PBEsol+DMFT predicts that the cobalt rhodium selenide CoRh$_2$Se$_4$ (C2/m, #12) (shear strain of +3.6% between the [001] and [010] directions) has an electronic heat capacity coefficient γ of 15.372 mJ/(mol K²). r²SCAN predicts that AgSiF6 (No. 2) has an isochoric heat capacity (50 K) of 32.8 J/(mol K), an isochoric heat capacity (100 K) of 68.8 J/(mol K), an isochoric heat capacity (200 K) of 122.4 J/(mol K), an isochoric heat capacity (298 K) of 152.8 J/(mol K), an isochoric heat capacity (600 K) of 184.8 J/(mol K) and an isochoric heat capacity (1000 K) of 193.6 J/(mol K). PBEsol+DMFT gives the niobium vanadium sulfide Nb$_3$VS$_8$ (Imm2, #44) an electronic heat capacity coefficient γ of 40.18 mJ/(mol K²). r2SCAN+rVV10 gives a-La$_{0.63}$Al$_{0.19}$Hf$_{0.09}$Y$_{0.09}$O$_{0.906}$N$_{0.426}$ (remark: a learned potential made the glass) a vibrational entropy at 300 K of 2.89 k_B per atom and a zero-point energy of 57.9 meV/atom. PBEsol+DMFT predicts that Co2Al5 (R-3m) has an electronic heat capacity coefficient γ of 17.311 mJ/(mol K²). r²SCAN gives NiSbAs (Pmn2$_1$, #31) an energy above hull of 11 meV/atom, a cohesive energy of 3.58 eV/atom, a states at Fermi level of 0.43 per eV per atom, an unenhanced Sommerfeld coefficient of 3.06 mJ/(mol K²), a density of 7.60 g/cm³ and a formation energy with spin-orbit coupling of -0.223 eV/atom. r²SCAN predicts that spinel Y$_2$MgS$_4$ has a vibrational entropy (50 K) of 16.1 J/(mol K), a vibrational entropy (100 K) of 58.1 J/(mol K), a vibrational entropy (200 K) of 140.7 J/(mol K), a vibrational entropy (298 K) of 201.6 J/(mol K), a vibrational entropy (600 K) of 317.1 J/(mol K) and a vibrational entropy (1000 K) of 405.3 J/(mol K). r²SCAN predicts that LiRuSn$_4$ intermetallic (I4/mcm, #140) has an energy above hull of 0.0 meV/atom, a cohesive energy of 3.71 eV/atom, a states at Fermi level of 0.37 per eV per atom, an unenhanced Sommerfeld coefficient of 5.28 mJ/(mol K²), a density of 7.80 g/cm³ and a formation energy with spin-orbit coupling of -0.222 eV/atom. PBEsol+DMFT predicts that NiTa2H12 (P-1) has an electronic heat capacity coefficient γ of 4.51 mJ/(mol K²). r²SCAN predicts that Hf$_3$CoGa$_3$ intermetallic (C2/m, #12) has an energy above hull of 46 meV/atom, a cohesive energy of 5.14 eV/atom, a states at Fermi level of 0.55 per eV per atom, an unenhanced Sommerfeld coefficient of 9.10 mJ/(mol K²), a density of 11.09 g/cm³ and a formation energy with spin-orbit coupling of -0.520 eV/atom. r²SCAN predicts that SrPdZnSn2 (P4/nmm) has an energy above hull of 8 meV/atom, a cohesive energy of 3.37 eV/atom, a states at Fermi level of 0.36 per eV per atom, an unenhanced Sommerfeld coefficient of 4.25 mJ/(mol K²), a density of 6.97 g/cm³ and a formation energy with spin-orbit coupling of -0.593 eV/atom. r2SCAN+rVV10 predicts that amorphous 77SiO$_2$–23ZnO (mol%) (remark: a learned potential made the glass; the cells have voids) has a vibrational entropy at 300 K of 1.94 k_B per atom and a zero-point energy of 96.7 meV/atom. r2SCAN+rVV10 predicts that the barium palladium antimonide BaPdSb$_2$ (Cmcm, #63) has an energy above hull of 0.0 meV/atom, a cohesive energy of 3.98 eV/atom, a states at Fermi level of 0.29 per eV per atom, an unenhanced Sommerfeld coefficient of 2.76 mJ/(mol K²), a density of 7.23 g/cm³ and a formation energy with spin-orbit coupling of -0.914 eV/atom. PBEsol+DMFT predicts that NiCo$_2$Pd intermetallic (P4mm, #99) has an electronic heat capacity coefficient γ of 84.72 mJ/(mol K²). r2SCAN+U gives ReCoSr2O6 (No. 148) a vibrational entropy (50 K) of 22 J/(mol K), a vibrational entropy (100 K) of 72 J/(mol K), a vibrational entropy (200 K) of 169 J/(mol K), a vibrational entropy (298 K) of 245 J/(mol K), a vibrational entropy (600 K) of 401 J/(mol K) and a vibrational entropy (1000 K) of 524 J/(mol K). r²SCAN gives MgFeRhIr intermetallic (F$\bar{4}$3m, #216) an energy above hull of 14 meV/atom, a cohesive energy of 5.08 eV/atom, a states at Fermi level of 0.36 per eV per atom, an unenhanced Sommerfeld coefficient of 3.44 mJ/(mol K²), a density of 11.21 g/cm³ and a formation energy with spin-orbit coupling of -0.333 eV/atom. r2SCAN+rVV10 gives In$_4$SbAs$_3$ (P$\bar{4}$3m, #215) a vibrational entropy (50 K) of 54.4 J/(mol K), a vibrational entropy (100 K) of 131.2 J/(mol K), a vibrational entropy (200 K) of 244.8 J/(mol K), a vibrational entropy (298 K) of 319.2 J/(mol K), a vibrational entropy (600 K) of 455.2 J/(mol K) and a vibrational entropy (1000 K) of 556.0 J/(mol K). PBEsol+DMFT gives Ti$_7$Fe$_4$Co$_2$ intermetallic (C2/m, #12) an electronic heat capacity coefficient γ of 66.43 mJ/(mol K²). r²SCAN predicts that LaMgAuZn (F-43m) has an energy above hull of 55 meV/atom, a cohesive energy of 3.18 eV/atom, a states at Fermi level of 0.49 per eV per atom, an unenhanced Sommerfeld coefficient of 4.60 mJ/(mol K²), a density of 7.86 g/cm³ and a formation energy with spin-orbit coupling of -0.554 eV/atom. PBEsol+DMFT gives Co$_4$Ga$_3$Pb intermetallic (P4/mmm, #123) (fixed Co$_4$Ga$_3$Ge cell) an electronic heat capacity coefficient γ of 21.080 mJ/(mol K²). r2SCAN+rVV10 gives AlSi2Te6 (C2/c) an energy above hull of 110 meV/atom, a cohesive energy of 3.25 eV/atom, a states at Fermi level of 0.29 per eV per atom, an unenhanced Sommerfeld coefficient of 6.12 mJ/(mol K²), a density of 4.77 g/cm³ and a formation energy with spin-orbit coupling of -0.096 eV/atom. r²SCAN gives FePSe (Pmn21) an energy above hull of 77 meV/atom, a cohesive energy of 3.84 eV/atom, a states at Fermi level of 0.10 per eV per atom, an unenhanced Sommerfeld coefficient of 0.72 mJ/(mol K²) and a density of 6.15 g/cm³. In the lab, FePSe (arsenopyrite type, P21/c) shows a density of 6.2 g/cm³ (298 K, X-ray density). r2SCAN, harmonic, at constant volume gives LiTaAl2 (P4/mmm) a harmonic heat capacity at 298 K by r2SCAN of 85.2 J/(mol K). r²SCAN predicts that TiFe4Sn (F-43m) has an energy above hull of 6 meV/atom, a cohesive energy of 4.55 eV/atom, a states at Fermi level of 0.36 per eV per atom, an unenhanced Sommerfeld coefficient of 5.04 mJ/(mol K²), a density of 7.81 g/cm³ and a formation energy with spin-orbit coupling of -0.116 eV/atom.